r²SCAN gives BaBe13 (Fm-3c) a number of 5p electrons per barium atom in filled states of 5.9 and a centroid of the occupied Ba 5p PDOS (EF = 0) of -12.30 eV.
r²SCAN gives Yb2Pb (P63/mmc) an interband imaginary permittivity ε″ at 0.5 eV of 39, an interband imaginary permittivity ε″ at 0.75 eV of 30, an interband imaginary permittivity ε″ at 1 eV of 25, an interband imaginary permittivity ε″ at 1.25 eV of 20, an interband imaginary permittivity ε″ at 1.5 eV of 17 and an interband imaginary permittivity ε″ at 2 eV of 22.
PBEsol+DMFT predicts that RuIrCo (P3m1, trigonal) (at 8 GPa) has a max. long-lived d moment (PM state) of 0.589 Bohr magnetons, an instantaneous d-shell moment (maximum over sites) of 1.578 Bohr magnetons and a quasiparticle mass renormalization of 1.637.
r2SCAN+U predicts that CuMn2O5 (C2/c) has a convex hull distance ΔE_hull of 82 meV atom⁻¹ and a crystallographic density Dx of 5.44 g/cc.
r2SCAN+U predicts that Li3MnNbO6 (C2, monoclinic) has a convex hull distance ΔE_hull of 54 meV atom⁻¹ and a crystallographic density Dx of 4.08 g/cc.
r2SCAN+U predicts that Cs2NaUCl6 (Fm-3m, cubic) has a convex hull distance ΔE_hull of 0.0 meV atom⁻¹ and a crystallographic density Dx of 3.72 g/cc.
r²SCAN gives La2Co2Rh3B4 (Fmmm, orthorhombic) a lanthanum 5d density of states at the Fermi energy per eV per lanthanum atom of 0.52, a lanthanum 4f density of states at the Fermi energy per eV per lanthanum atom of 0.091, a cobalt 3d density of states at the Fermi energy per eV per cobalt atom of 0.48, a rhodium 4d density of states at the Fermi energy per eV per rhodium atom of 0.27 and a boron 2p density of states at the Fermi energy per eV per boron atom of 0.18.
r2SCAN+rVV10 gives TlTaOBr2Cl2 (C2) an average Tl Bader charge of 0.74 e, an average Ta Bader charge of 2.69 e, an average O Bader charge of -1.16 e, an average Br Bader charge of -0.54 e and an average Cl Bader charge of -0.60 e.
r2SCAN+rVV10 gives K2BaMgSb2 (Pmc2_1, orthorhombic) a number of 5p electrons per antimony atom in filled states of 4.9 and an antimony 5p band centre (filled states only, valence band top at zero) of -1.10 eV.
r2SCAN+rVV10 shifted to the HSE06 gap predicts that Tl3VS4 (I-43m, cubic) has a n∞ of 2.77, a high-frequency dielectric constant ε∞ of 7.69, a RI at 589 nm of 3.11, a direct absorption onset at α = 1 μm⁻¹ of 2.73 eV, a computed absorption onset energy minus bandgap of 0.00 eV and a direct absorption onset at α = 10 μm⁻¹ of 2.88 eV.
HSE predicts that Si→As substitution at the WSi2(110)/Si(111) junction interface (1.95×10¹⁴ per cm²) (remark: an idealized interface; the same calculation in r2SCAN failed its lab check) has an n-type Schottky barrier height of 0.11 eV and a hole barrier height of 1.05 eV.
r²SCAN predicts that La2RhIrB2N2 (P-4m2) has a plasma frequency of 3.7 eV, a root-mean-square Fermi velocity of 0.63 ×10⁶ m/s, a logarithmic moment ωln of the Eliashberg function of 25 meV, a ħω̄_2 of 44 meV, an electron-phonon coupling constant λ times mean square phonon energy of 510 meV² and an energy below which phonons contribute 50% of the EPC constant λ of 21 meV.
r²SCAN gives CsKZnSn (P2_1/m, monoclinic) an electron effective mass mn* (density of states) of 1.6 m_e, an effective DOS Nc (T = 300 K) of 5e+19 cm^-3, an energy separation to the next conduction band of 0.86 eV, an effective hole mass of 0.86 m_e, a density-of-states mass md* for holes of 0.88 m_e and a hole effective density of states (Nv) at 300 K of 2.1e+19 cm^-3.
r²SCAN predicts that CeHSe (P6_3/mmc, hexagonal) has a convex hull distance ΔE_hull of 0.0 meV atom⁻¹, an energy of cohesion of 4.61 eV per atom and a crystallographic density Dx of 6.40 g/cc.
MACE-MPA-0 (machine-learned potential) gives MoB (I41/amd) (-0.8% biaxial strain in the (100) plane) (remark: without LO-TO splitting) a highest optical phonon frequency at Γ of 662 cm⁻¹.
PET-OMat-S (machine-learned potential) gives Cd5S4Se (Cm) (+3% uniaxial strain along [010]) an average volume per atom of 27.1 Å³ per atom.